monoclinic Sr2HfVO6 (space group C2/m, #12) by r2SCAN+U -> energy offset ΔE to the next same-spin valence band 1.20 eV
tetragonal BaMnBr4 (space group I4_1/amd, #141) by r2SCAN+U+rVV10 -> energy offset ΔE to the next same-spin valence band 0.00 eV